Compound  Space group  Theory  Field gradient Vzz (Ca) [×10²¹ V/m²]
Ca-Pd compound CaPd7  Fm-3m, #225  r2SCAN  0.00